{"formula": "CsNiO2", "sg": "P622", "xc": "r2SCAN+U", "volume of the conventional unit cell (24 atoms) [Å³]": 475.2}
{"formula": "Y6O3N2", "sg": "C2/m", "xc": "SevenNet-l3i5 (machine-learned potential)", "unit-cell volume (Z = 2) [Å³]": 351.9}